First-principles data

When Cu₄Pt₅Co [P4/mmm, tetragonal] is calculated with DFT-r2SCAN, the formation energy is -0.16 eV per atom.
When Ni₉Sr₂Sb [Cmmm, orthorhombic] is calculated with DFT-r2SCAN, the formation energy is -0.07 eV per atom.
We ran r2SCAN+U on CaNiP2O7 [P-1] and found that its formation energy is -2.60 eV per atom.
We ran r2SCAN+rVV10 on AuBa₈O₂ [C2/m, monoclinic] and found that its formation energy is -1.15 eV per atom.
We ran MACE-MPA-0+D3(BJ) (machine-learned potential) on GeBiTe₃ [P3̄1m, trigonal] and found that its formation energy is -0.16 eV per atom.
We ran DFT-r2SCAN on ordered CdSi₀.₅Ge₀.₅P₂ [I4̄, tetragonal] and found that its formation energy is -0.22 eV per atom.
We ran DFT-r2SCAN on AgYSrS₃ [Cmcm, orthorhombic] and found that its formation energy is -1.85 eV per atom.
We ran DFT-r2SCAN on IrReTa [I4₁/amd, tetragonal] and found that its formation energy is -0.39 eV per atom.
We ran PET-OMat-S (machine-learned potential) on AlCuTi₂ [Pmmm, orthorhombic] and found that its formation energy is -0.23 eV per atom.
When ReYB₄ [Pbam, orthorhombic] is calculated with DFT-r2SCAN, the formation energy is -0.64 eV per atom.
When PtPd₃Li₂ [C2/m, monoclinic] is calculated with DFT-r2SCAN, the formation energy is -0.37 eV per atom.
When C₅H₄N₂O₂ [P2₁/m, monoclinic] is calculated with DFT (LDA) (remark: doubtful: it includes the strain energy of another functional's geometry), the formation energy is -0.41 eV per atom.
When V₂WTiGe₂ [P4mm, tetragonal] is calculated with DFT-PBEsol, the formation energy is -0.36 eV per atom.
When ordered Ag₂Te₀.₅Se₂.₅ [P1, triclinic] is calculated with DFT-r2SCAN, the formation energy is -0.03 eV per atom.
When NiScNS [P4/mmm, tetragonal] is calculated with RPA@r2SCAN, the formation energy is -0.97 eV per atom.
When ordered SnPtSTe₂.₅Se₀.₅ [Cm, monoclinic] is calculated with DFT-HSE06 (remark: doubtful: it includes the strain energy of another functional's geometry), the formation energy is -0.26 eV per atom.
We ran r2SCAN+rVV10 on C₈H₁₁Br₃Ti [P1̄, triclinic] and found that its formation energy is -0.35 eV per atom.
We ran DFT-r2SCAN on CoRhZr₂ [R3̄m, rhombohedral] and found that its formation energy is -0.55 eV per atom.
When Ga₈Zn₆Ag [R3̄, rhombohedral] is calculated with DFT-r2SCAN, the formation energy is 0.09 eV per atom.
We ran DFT-r2SCAN on GaZnPS [R3m, rhombohedral] and found that its formation energy is -0.73 eV per atom.
We ran r2SCAN0 on mullite-type Fe₄Bi₂O₉ and found that its formation energy is -1.78 eV per atom.
When FeBi₂ScO₆ [R3̄, rhombohedral] is calculated with LAK (remark: doubtful: it includes the strain energy of another functional's geometry), the formation energy is -2.05 eV per atom.
When Zn₂CuPd [Pmmn, orthorhombic] is calculated with DFT-r2SCAN, the formation energy is -0.33 eV per atom.
We ran RPA@r2SCAN on VNbB₄ [Pmmm, orthorhombic] (1 + 1 superlattice) and found that its formation energy is -0.71 eV per atom.